First-principles data

When Ge$_4$P$_3$ [R-3m] is calculated with r2SCAN+rVV10, the Ge 4s electron count per atom (filled states) is 1.6, the normalized first moment of the occupied Ge 4s projected density of states about E$_F$ is -7.87 eV, the Ge 4p electron count per atom (filled states) is 2.3, the normalized first moment of the occupied Ge 4p projected density of states about E$_F$ is -4.65 eV, the P 3p electron count per atom (filled states) is 3.5 and the normalized first moment of the occupied P 3p projected density of states about E$_F$ is -4.08 eV.